Simulation summary

Calculations on La2Te5 (Cmcm) with r2SCAN+D4 yield a unit cell volume (28 atoms) of 905.5 Å³.
With r2SCAN+U+rVV10, we obtain for MoCoSeO6 (P2_1) a unit cell volume (18 atoms) of 219.8 Å³.
Calculations on Na3GeSe3 (P2_1/c) with r2SCAN+rVV10 yield a unit cell volume of 698.3 Å³ and a number of formula units Z of 4.
With LDA, we obtain for Sr6Te2S3Se (C2) a unit cell volume (Z = 2) of 704.4 Å³ and a volume per atom of 29.35 Å³.